Calculated properties

tetragonal Ta4N3 [I4/mmm], uniaxially strained by +2.4% along [001], zero transverse strain
functional: r2SCAN meta-GGA
density of states within about 0.2 eV of the Fermi energy: 0.270 states/eV per atom
E_strain: 12.21 meV atom⁻¹
uniaxial stress (tension positive): 13.12 GPa

melt-quenched amorphous Si34Se37Te29
functional: r2SCAN+rVV10
remark: a learned potential made the glass
constant-volume specific heat (harmonic approximation, 500 K): 0.316 J/g·K
constant-volume specific heat (harmonic approximation, 600 K): 0.320 J/g·K

monoclinic ordered Sn0.5Ge0.5Se2 [C2]
functional: r2SCAN meta-GGA
softest optical mode frequency at q = 0 (negative if unstable): 50.51 1/cm

tetragonal HfZrZnAl [I-4m2]
functional: r2SCAN meta-GGA
PDOS(EF) of hafnium 5d orbitals per eV per atom of Hf: 1.06
PDOS(EF) of zirconium 4d orbitals per eV per atom of Zr: 1.26
PDOS(EF) of zinc 3d orbitals per eV per atom of Zn: 0.016
PDOS(EF) of aluminum 3p orbitals per eV per atom of Al: 0.26

tetradymite (Bi2Te2S), Pb incorporated on the Bi sublattice (Pb_Bi)
functional: r2SCAN+rVV10 with HSE06 band edges
(-/0) defect level above the top of the valence band: 0.00 eV
(-/0) defect level below the bottom of the conduction band: 0.78 eV

Zr4IrGa [I422], (100) surface, 6.6 Å film
functional: r2SCAN meta-GGA
work function: 3.39 eV

C9H14O3 [P-1]
functional: r2SCAN+rVV10
formation energy per atom: -0.34 eV/atom

trigonal Nb3CrGa2C2 [P3m1]
functional: r2SCAN meta-GGA
imaginary part of the dielectric constant due to interband transitions at 0.5 eV: 55
imaginary part of the dielectric constant due to interband transitions at 0.75 eV: 42
imaginary part of the dielectric constant due to interband transitions at 1 eV: 32
imaginary part of the dielectric constant due to interband transitions at 1.25 eV: 26
imaginary part of the dielectric constant due to interband transitions at 1.5 eV: 22
imaginary part of the dielectric constant due to interband transitions at 2 eV: 20